cubic Rb2MgGeBr6 [No. 225] | r2SCAN+rVV10 shifted to the HSE06 gap | onset of direct absorption at 10 per μm 3.68 eV | direct absorption at 589 nm 0.00 per μm | efficiency of an ideal solar cell 0.5 μm thick by direct absorption 0.8 %
rhombohedral K4PtAs2 [No. 166] | r2SCAN+rVV10 shifted to the HSE06 gap | onset of direct absorption at 10 per μm 1.29 eV | efficiency of an ideal solar cell 0.5 μm thick by direct absorption 23.1 %
cubic Fr2KYF6 [No. 225] | r2SCAN shifted to the HSE06 gap | onset of direct absorption at 10 per μm 9.27 eV | direct absorption at 589 nm 0.00 per μm | efficiency of an ideal solar cell 0.5 μm thick by direct absorption 0.0 %
Cs2PbMgI6 [Fm-3m] | r2SCAN+rVV10 shifted to the HSE06 gap | onset of direct absorption at 10 per μm 3.39 eV | direct absorption at 589 nm 0.00 per μm | efficiency of an ideal solar cell 0.5 μm thick by direct absorption 2.2 %